Simulation summary

crystal; symmetry; functional; remark; total magnetic moment per formula unit [μB]
Sr12Ga14O33; I-4; r2SCAN; -; 0.00
LaPrLi2In10; I4/mmm; PBEsol; another spin order may be lower; 2.36
ZrTaSi; Pnma; r2SCAN; -; 0.00
AgBiCr4O14; I4; PBE; -; 0.00